| formula | symmetry | method | remark | net moment per formula unit [μB] |
|---|---|---|---|---|
| LiAs3O4Br2 | Pc | r2SCAN+rVV10 | - | 0.00 |
| Mn2RuC6P6 | P-31m | GGA-PBEsol | - | 0.00 |
| AlTiGeO4(AsO4) | P31 | HSE | - | 0.00 |
| NdAlSi2 (neodymium aluminum silicide) | P-3m1 | GGA-PBEsol | another spin order may be lower | 3.40 |
| Co2FeAl | Fm-3m | GGA-PBE | - | 4.99 |
| Zr4PtSi4 | C2/m | r²SCAN | - | 0.00 |
| BaCoGe (barium cobalt germanide) | P4/nmm | GGA-PBEsol | - | 0.15 |
| Sr2VMoO6 (strontium vanadium molybdenum oxide) | Fmm2 | r2SCAN+U | - | 0.00 |